First-principles data

DFT-r2SCAN predicts that Ho2Ge2O7 pyrogermanate has a cell volume V (44 atoms) of 567.6 Å³ and a volume per atom of 12.90 Å³.
DFT-PBEsol predicts that Li3AuF6 (R3, rhombohedral) has a cell volume V (hexagonal axes) of 321.0 Å³ and a number of formula units Z of 3.
PET-MAD-S 1.6 (machine-learned potential) gives TiPtSi2 (Pmn21, orthorhombic) a cell volume V (Z = 2) of 123.6 Å³ and a volume per atom of 15.45 Å³.
r2SCAN+rVV10 gives α-KNO3 a cell volume V of 297.8 Å³ and a number of atoms in the cell of 20.
DFT-PBEsol predicts that Ti3Sn (Pm-3m, cubic) has a cell volume V (4 atoms) of 69.41 Å³.
DFT-r2SCAN gives HfTiN2O (I4mm) a cell volume V of 156.5 Å³ and a number of formula units Z of 2.
DFT-PBEsol predicts that TiSnO4 (I41md, tetragonal) has a cell volume V (Z = 4) of 271.5 Å³ and a volume per atom of 11.31 Å³.
DFT-r2SCAN gives W3MoRu2 (Amm2) a cell volume V of 182.9 Å³, a number of formula units Z of 2 and a volume per atom of 15.24 Å³.
LDA+U predicts that V4SnB2Se (P-6m2, hexagonal) has a cell volume V (8 atoms) of 103.1 Å³.
PBEsol+D3(BJ) gives Sr3W2O9 (R-3m) a cell volume V (hexagonal axes, 42 atoms) of 518.7 Å³.
r2SCAN+rVV10 predicts that PtRhSI5 (P-1, triclinic) has a cell volume V of 484.6 Å³, a number of formula units Z of 2 and a volume per atom of 30.29 Å³.
DFT-PBEsol gives NbNi6Cd (P4/mmm, tetragonal) a cell volume V (Z = 1) of 96.66 Å³ and a volume per atom of 12.08 Å³.
DFT-PBEsol predicts that MgBe4S2Se3 (Imm2, orthorhombic) has a cell volume V of 345.8 Å³ and a number of atoms in the cell of 20.
DFT-r2SCAN predicts that V4Ni2N (Fd-3m, cubic) has a cell volume V of 1250 Å³ and a number of formula units Z of 16.
DFT-PBEsol gives Ag7Al2 (P-3m1, trigonal) a cell volume V (9 atoms) of 146.9 Å³.
DFT-r2SCAN predicts that cubic Laves phase YNi2 has a cell volume V (24 atoms) of 361.4 Å³.
DFT-PBEsol gives elpasolite Rb2KFeF6 a cell volume V (Z = 4) of 695.1 Å³ and a volume per atom of 17.38 Å³.
PET-OMat-S (machine-learned potential) predicts that ScZrRu2 (I4/mmm, tetragonal) has a cell volume V (Z = 2) of 135.8 Å³ and a volume per atom of 16.97 Å³.
DFT-PBEsol predicts that Ta4VW (C2/m, monoclinic) has a cell volume V of 198.9 Å³ and a number of atoms in the cell of 12.
DFT-r2SCAN predicts that IrAlSi (F-43m) has a cell volume V (12 atoms) of 189.8 Å³.
DFT-r2SCAN gives GaAs (Cmc21) a cell volume V of 182.1 Å³ and a number of formula units Z of 4.
DFT-PBEsol predicts that Hg2Zn8S2Te7Se (C2, monoclinic) has a cell volume V of 1067 Å³, a number of atoms in the cell of 40 and a volume per atom of 26.68 Å³.
DFT-r2SCAN gives Fe3Se4 (C2/m, monoclinic) a cell volume V of 287.8 Å³ and a number of formula units Z of 2.
AM05 predicts that C15 NbCr2 (Fd-3m) has a cell volume V of 322.5 Å³ and a number of formula units Z of 8.